Crystal; Functional; Interfacial work of separation [J m-2]; Shortest interatomic distance across the interface [Å]; Work function of the film minus that of the substrate [eV]
tetragonal MoSi2(001) on orthorhombic Nb5B6(010); r2SCAN+rVV10; 4.58; 2.32; 0.52
cubic TiC(100) on cubic LuPd(100); r2SCAN+rVV10; 2.71; 2.41; 0.93